DFT results

formula	symmetry	theory	result
Ta5WCr4	P4/mmm	r2SCAN+rVV10	volume of the conventional unit cell (Z = 1) 150.0 Å³; volume per atom 15.00 Å³
rhombohedral Ti-W compound Ti₄W	R-3m, rhombohedral	r2SCAN+SOC	volume of the conventional unit cell (hexagonal axes, Z = 3) 250.6 Å³
trigonal Hg₄Pb₂SSe₅	P3m1, trigonal	DFT-PBEsol	volume of the conventional unit cell (12 atoms) 372.2 Å³
cubic Li-Ag-Sn compound Li₂AgSn	F-43m, cubic	HISS	volume of the conventional unit cell (Z = 4) 281.3 Å³
rhombohedral potassium scandium sulfide (KScS₂)	R-3m, rhombohedral	DFT-PBE	volume of the conventional unit cell (hexagonal axes) 279.5 Å³; number of atoms in the cell 12
tetragonal magnesium vanadium oxide (MgV₂O₄)	I4₁/amd, tetragonal	SevenNet-0 (machine-learned potential)	volume of the conventional unit cell 314.0 Å³; number of formula units Z 4
cubic Ho-Ir compound HoIr	Pm-3m, cubic	DFT (r2SCAN)	volume of the conventional unit cell (2 atoms) 38.84 Å³
trigonal Pd-Au-Cu-In compound PdAuCu₃In	P3m1, trigonal	PET-OMat-S (machine-learned potential)	volume of the conventional unit cell 89.87 Å³; number of formula units Z 1
orthorhombic Co-Pt compound CoPt₃	Cmmm, orthorhombic	DFT (r2SCAN)	volume of the conventional unit cell 116.4 Å³; number of formula units Z 2
tetragonal Ag₁₆Al₈BiGa₇S₃₂	I-4, tetragonal	r2SCANh	volume of the conventional unit cell (128 atoms) 2780 Å³
rhombohedral Hg₃S₃TeZn	R3m, rhombohedral	r2SCAN+rVV10	volume of the conventional unit cell (hexagonal axes, 24 atoms) 623.0 Å³
triclinic strontium iron niobium oxide (Sr₃FeNb₂O₉)	P-1, triclinic	r2SCAN+U	volume of the conventional unit cell 195.8 Å³; number of atoms in the cell 15
orthorhombic chromium iridium boride (Cr₂IrB₂)	Cmcm, orthorhombic	DFT (r2SCAN)	volume of the conventional unit cell (40 atoms) 397.6 Å³
monoclinic As₃GaIn₅N₃	Cm, monoclinic	DFT-PBEsol	volume of the conventional unit cell (24 atoms) 485.5 Å³; volume per atom 20.23 Å³
In4Ga2P3As3	Cm	DFT-PBEsol	volume of the conventional unit cell (24 atoms) 596.5 Å³
tetragonal barium niobium zirconium oxide (Ba₂NbZrO₆)	P4/mmm, tetragonal	DFT-PBEsol	volume of the conventional unit cell (10 atoms) 141.6 Å³; volume per atom 14.16 Å³
HgBe4I10	P1	DFT (r2SCAN)	volume of the conventional unit cell (15 atoms) 783.6 Å³; volume per atom 52.24 Å³
rock-salt NaCl	Fm-3m	BLYP	volume of the conventional unit cell 189.9 Å³; number of atoms in the cell 8
cubic La-Zn compound La₃Zn	Pm-3m, cubic	optB88-vdW	volume of the conventional unit cell (4 atoms) 126.5 Å³
monoclinic Cu₂SiTe₃	Cc, monoclinic	DFT (r2SCAN)	volume of the conventional unit cell (24 atoms) 623.7 Å³; volume per atom 25.99 Å³
MnNbC2	Amm2	PET-OMat-S (machine-learned potential)	volume of the conventional unit cell 76.83 Å³; number of formula units Z 2
hexagonal MoP	-	DFT (r2SCAN)	volume of the conventional unit cell (Z = 1) 28.84 Å³; volume per atom 14.42 Å³
monoclinic Bi₂Ge₂S₅	Cm, monoclinic	PET-MAD-S 1.6 (machine-learned potential)	volume of the conventional unit cell 468.0 Å³; number of formula units Z 2
tetragonal V-Cu-Ga compound VCuGa₂	P4/mmm, tetragonal	N12	volume of the conventional unit cell (4 atoms) 53.12 Å³